compound	space group	method	remark	result	experiment
Ba2YbReO6	Fm-3m	r²SCAN	the magnetic order is undecided	highest magnetic moment on any atom 0.73 Bohr magnetons; μ_0M_s 0.08 T; magnitude of the spin polarization at the Fermi level 100 %	-
ZrNiCu2Be2	Cmmm	r²SCAN	-	highest magnetic moment on any atom 0.15 Bohr magnetons; μ_0M_s 0.07 T; magnitude of the spin polarization at the Fermi level 7 %; lowest energy among non-FM spin configurations, referenced to FM 5 meV per magnetic atom	-
CsMoCl6	R-3m, no. 166	r²SCAN	the magnetic order is undecided	highest magnetic moment on any atom 0.69 Bohr magnetons	-
MnBrF	Pmmn, no. 59	r2SCAN+rVV10	-	highest magnetic moment on any atom 4.14 Bohr magnetons; μ_0M_s 0.00 T; lowest energy among non-FM spin configurations, referenced to FM -31 meV per magnetic atom	-
B2 CoGa	-	r2SCAN+rVV10	-	highest magnetic moment on any atom 0.70 Bohr magnetons; μ_0M_s 0.00 T; magnitude of the spin polarization at the Fermi level 0.0 %; lowest energy among non-FM spin configurations, referenced to FM -37 meV per magnetic atom	-
ScCrIrO6	P-31c, no. 163	r²SCAN	-	highest magnetic moment on any atom 2.04 Bohr magnetons; μ_0M_s 0.00 T; magnitude of the spin polarization at the Fermi level 100 %	-
Ti4MoAl4	P4/mmm, no. 123	r²SCAN	-	highest magnetic moment on any atom 0.38 Bohr magnetons; μ_0M_s 0.00 T; magnitude of the spin polarization at the Fermi level 0.0 %; lowest energy among non-FM spin configurations, referenced to FM -4 meV per magnetic atom	-
TiFeGe	P-62m	r²SCAN	-	highest magnetic moment on any atom 2.29 Bohr magnetons; μ_0M_s 0.00 T; magnitude of the spin polarization at the Fermi level 0.0 %; lowest energy among non-FM spin configurations, referenced to FM -92 meV per magnetic atom	-
Cs2NiAs2	Cmcm, no. 63	r²SCAN	the magnetic order is undecided	highest magnetic moment on any atom 0.29 Bohr magnetons; μ_0M_s 0.00 T; magnitude of the spin polarization at the Fermi level 0.0 %; lowest energy among non-FM spin configurations, referenced to FM -2 meV per magnetic atom	-
Fe3Sn2Sb	P6/mmm, no. 191	GGA-PBE	-	highest magnetic moment on any atom 2.23 Bohr magnetons; μ_0M_s 0.00 T; magnitude of the spin polarization at the Fermi level 0.0 %; lowest energy among non-FM spin configurations, referenced to FM -2.5 meV per magnetic atom	-
LiCuFe2Te4	I-42m	r2SCAN+rVV10	-	highest magnetic moment on any atom 3.42 Bohr magnetons; μ_0M_s 0.00 T; lowest energy among non-FM spin configurations, referenced to FM -364 meV per magnetic atom	-
Eu2SiS4	P2_1/m, no. 11	GGA-PBE	-	highest magnetic moment on any atom 6.84 Bohr magnetons; μ_0M_s 0.98 T; magnitude of the spin polarization at the Fermi level 100 %; lowest energy among non-FM spin configurations, referenced to FM 2 meV per magnetic atom	-
Cs2V2HBr5	Ama2, no. 40	r2SCAN+U	-	highest magnetic moment on any atom 1.95 Bohr magnetons; μ_0M_s 0.00 T; lowest energy among non-FM spin configurations, referenced to FM -121 meV per magnetic atom	-
Na2MnP	P4/nmm	r²SCAN	-	highest magnetic moment on any atom 3.75 Bohr magnetons; μ_0M_s 0.00 T; magnitude of the spin polarization at the Fermi level 0.0 %; lowest energy among non-FM spin configurations, referenced to FM -481 meV per magnetic atom	-
Mo3Mn4P4	Amm2, no. 38	r²SCAN	-	highest magnetic moment on any atom 4.08 Bohr magnetons; μ_0M_s 0.00 T; magnitude of the spin polarization at the Fermi level 0.0 %; lowest energy among non-FM spin configurations, referenced to FM -54 meV per magnetic atom	-
BaMnFeAs2	Cccm, no. 66	r²SCAN	-	highest magnetic moment on any atom 3.89 Bohr magnetons; μ_0M_s 0.10 T; magnitude of the spin polarization at the Fermi level 89 %; lowest energy among non-FM spin configurations, referenced to FM -301.4 meV per magnetic atom	-
MgCoGe	P4/nmm	r²SCAN	the magnetic order is undecided	highest magnetic moment on any atom 0.42 Bohr magnetons; μ_0M_s 0.00 T; magnitude of the spin polarization at the Fermi level 0.0 %; lowest energy among non-FM spin configurations, referenced to FM -1 meV per magnetic atom	-
L21 Co2TaSi	-	r²SCAN	-	highest magnetic moment on any atom 1.41 Bohr magnetons; μ_0M_s 0.68 T; magnitude of the spin polarization at the Fermi level 65 %; lowest energy among non-FM spin configurations, referenced to FM 6.9 meV per magnetic atom	-
LiCoSeCl	I2_12_12_1, no. 24	r²SCAN	-	highest magnetic moment on any atom 2.36 Bohr magnetons; μ_0M_s 0.00 T; lowest energy among non-FM spin configurations, referenced to FM -48.8 meV per magnetic atom	-
Cs2Li3CrTe4	P21/m	r²SCAN	-	highest magnetic moment on any atom 3.28 Bohr magnetons; μ_0M_s 0.11 T; lowest energy among non-FM spin configurations, referenced to FM 0.0 meV per magnetic atom	-
KFe2F6	Cmmm	r²SCAN	-	highest magnetic moment on any atom 3.70 Bohr magnetons; μ_0M_s 0.00 T; lowest energy among non-FM spin configurations, referenced to FM -90.4 meV per magnetic atom	-
Cs4CuO4	C2/m	GGA-PBE	-	highest magnetic moment on any atom 0.22 Bohr magnetons; μ_0M_s 0.05 T; lowest energy among non-FM spin configurations, referenced to FM 0.0 meV per magnetic atom	-
LiGdCuBr5	I-4, no. 82	r2SCAN+rVV10	-	highest magnetic moment on any atom 6.97 Bohr magnetons; μ_0M_s 0.00 T; lowest energy among non-FM spin configurations, referenced to FM -1 meV per magnetic atom	-
CoRhIr2	P4/mmm, no. 123	r²SCAN	-	highest magnetic moment on any atom 1.91 Bohr magnetons; μ_0M_s 0.45 T; magnitude of the spin polarization at the Fermi level 17 %; lowest energy among non-FM spin configurations, referenced to FM 27.1 meV per magnetic atom	-
Rb7CuF9	P4/mmm, no. 123	r²SCAN	-	highest magnetic moment on any atom 0.76 Bohr magnetons; μ_0M_s 0.03 T; magnitude of the spin polarization at the Fermi level 100 %; lowest energy among non-FM spin configurations, referenced to FM 0.0 meV per magnetic atom	-
L10 CoPd	-	r²SCAN	-	highest magnetic moment on any atom 2.17 Bohr magnetons; μ_0M_s 1.06 T; magnitude of the spin polarization at the Fermi level 64 %; lowest energy among non-FM spin configurations, referenced to FM 72 meV per magnetic atom	CoPd (phase not stated): ordered moment = 1.97 μB (for Co, neutron diffraction); CoPd (Fm-3m): saturation moment per atom = 1.16 μB (extrapolated to 0 K and infinite field, magnetic induction)
NaOsSiO5	C2/c	r²SCAN	-	highest magnetic moment on any atom 1.11 Bohr magnetons; μ_0M_s 0.00 T; lowest energy among non-FM spin configurations, referenced to FM -222 meV per magnetic atom	-
CaVHO2	C2/c, no. 15	r²SCAN	-	highest magnetic moment on any atom 1.21 Bohr magnetons; μ_0M_s 0.00 T; lowest energy among non-FM spin configurations, referenced to FM -135.8 meV per magnetic atom	-
Ca3AuRuO6	R-3c, no. 167	r²SCAN	-	highest magnetic moment on any atom 1.49 Bohr magnetons; μ_0M_s 0.00 T; lowest energy among non-FM spin configurations, referenced to FM -23.3 meV per magnetic atom	-
Ca3ZnCoO6	R-3c, no. 167	r2SCAN+U	-	highest magnetic moment on any atom 0.96 Bohr magnetons; μ_0M_s 0.00 T; lowest energy among non-FM spin configurations, referenced to FM -1 meV per magnetic atom	-
Mn3SeS2	P-62m	r2SCAN+rVV10	-	highest magnetic moment on any atom 4.22 Bohr magnetons; μ_0M_s 0.00 T; lowest energy among non-FM spin configurations, referenced to FM -220 meV per magnetic atom	-
EuNi2As2	I4/mmm, no. 139	GGA-PBE	-	highest magnetic moment on any atom 6.68 Bohr magnetons; μ_0M_s 0.00 T; magnitude of the spin polarization at the Fermi level 0.0 %; lowest energy among non-FM spin configurations, referenced to FM -14 meV per magnetic atom	-